We ran DFT (r2SCAN) on a 15R-ZnS(01-12) slab (top layer a half-occupied layer of Zn, then S, Zn, S and Zn, from the bulk band edges) and found that its surface electron affinity is 3.8 eV. Measurements on ZnS (phase not stated) find a surface electron affinity of 3.9 eV (300 K). We ran DFT (r2SCAN) on U3Si2C2 (No. 139) and found that its density is 11.07 g/cm³, its energy above competing phases is -58 meV/atom, its cohesive energy is 6.25 eV/atom and its states at Fermi level is 0.55 per eV per atom. When AgAuZnGeSe4 (I-4) is calculated with hybrid DFT (HSE06), the hole mass (harmonic mean over directions) is 0.209 m_e. When TcCuO4 (No. 63) is calculated with r2SCAN+U, the net magnetic moment is 0.0 μB/atom. We ran r2SCAN with HSE06 band edges on a nitrogen substitutional on oxygen (N_O) in Ti3GeO8 (No. 21) (site 4g at 0 0.2 0, in the growth that favours it most) (remark: further charges may be stable) and found that its formation energy with Fermi level in mid gap is 3.01 eV. We ran DFT (r2SCAN) on Sn2CoMg (No. 63) and found that its calculated band gap is 0.0 eV. When interstitial selenium (Se_i) in VCu3Se4 (No. 215) (in the growth that favours it most) is calculated with r2SCAN with HSE06 band edges, the formation energy with Fermi level in mid gap is 2.17 eV. When AlInAg2Se4 (No. 82) is calculated with r2SCAN + spin-orbit coupling (remark: The undoped crystal's own electrons and holes change the coefficient by 10 μV/K or more up to 10¹⁸ per cm³ at 900 K, and the second set's often at heavier doping and lower temperature too. Those values hang on the gap, and on giving electrons and holes the same relaxation time. r2SCAN usually makes a gap too narrow. HSE06 gives these bands a gap of 1.57 eV), the undoped Seebeck coefficient (600 K) is -678 μV/K and the undoped Seebeck coefficient (900 K) is -462 μV/K.